Simulation summary

Crystal  Symmetry  Method  Result
YBrClI  P-1  r2SCAN  unit-cell volume 522.9 Å³; number of atoms in the cell 16
Rh2Ni6La4SiGe7  I-42m, tetragonal  PBEsol  unit-cell volume (40 atoms) 673.8 Å³; volume per atom 16.85 Å³
Hg6UTh  P-3m1, trigonal  PBE  unit cell volume 401.9 Å³; number of atoms in the cell 16; volume per atom 25.12 Å³
nickel arsenide sulfide (NiAsS)  Pmn21, orthorhombic  HISS  unit cell volume (6 atoms) 92.28 Å³
ZnThAsN  R-3m, rhombohedral  r2SCAN  unit cell volume (hexagonal axes, 24 atoms) 460.1 Å³
Zn2SSe  Pmn21, orthorhombic  r2SCAN  unit cell volume 168.9 Å³; number of atoms in the cell 8; volume per atom 21.12 Å³
Co2BaSe4  I4/m, tetragonal  r2SCAN+rVV10  unit cell volume (Z = 2) 332.2 Å³; volume per atom 23.73 Å³
Mg3Sr2BaO6  C2, monoclinic  rigid-ion Morse (force field)  conventional cell volume (Z = 2) 388.0 Å³
C14 Co2Ta  -  r2SCAN  conventional cell volume 154.0 Å³; number of formula units Z 4
NbTaSe5  P2/m, monoclinic  LDA  volume of the unit cell 383.5 Å³; number of atoms in the cell 14
Sn2HgFe  Aea2, orthorhombic  r2SCAN  unit cell volume 747.2 Å³; number of atoms in the cell 32
lanthanum oxyselenide (La2O2Se)  P-3m1, trigonal  PBEsol  cell volume (Z = 1) 100.8 Å³